Simulation summary

| compound | space group | functional | remark | magnetic moment per formula unit [μB] |
|---|---|---|---|---|
| OsNaO<sub>3</sub> | R-3, #148 | r2SCAN | - | 0.00 |
| ZrCl<sub>3</sub> | P6<sub>3</sub>/mcm, #193 | PBE | - | 0.00 |
| Sn<sub>6</sub>NiCo<sub>5</sub> | Cmmm, #65 | PBEsol | another spin order may be lower | 2.11 |
| PtFe<sub>2</sub> | C2/m, #12 | r2SCAN | - | 6.17 |
| La<sub>9</sub>BaAs<sub>8</sub>SeS | R3m, #160 | r2SCAN+rVV10 | - | 0.00 |
| orthorhombic DyNiAl₂ | Cmcm, no. 63 | r2SCAN | 4f moments left out | 0.00 |
| Co<sub>8</sub>IO<sub>31</sub>S<sub>7</sub>F | Cm, #8 | r2SCAN+U | - | 0.00 |
| Al<sub>2</sub>Y | I4<sub>1</sub>/amd, #141 | r2SCAN | - | 0.00 |
| NiN<sub>2</sub>O<sub>2</sub>F<sub>4</sub> | C2/m, #12 | r2SCAN+rVV10 | the magnetic order is undecided | 2.00 |
| CsCu3Se2 | P-3m1 | r2SCAN+rVV10 | - | 0.00 |
| AlRhLi<sub>2</sub> | F-43m, #216 | PBE | - | 0.00 |
| GaCr | Pm-3m, #221 | WC | - | 0.00 |
| GaCu<sub>2</sub>Zr<sub>2</sub> | P4/mbm, #127 | r2SCAN | - | 0.00 |
| Sn<sub>2</sub>Fe<sub>2</sub>Y | I4/mmm, #139 | WC | another spin order may be lower | 5.29 |
| TlPt<sub>5</sub>P | P4/mmm, #123 | r2SCAN | - | 0.00 |
| L10 NiFe | P4/mmm | LAK | - | 3.61 |